Computed values

[PET-MAD-S 1.6 (machine-learned potential)] rutile ZnF2 (space group P42/mnm): conventional cell volume (6 atoms) = 69.16 Å³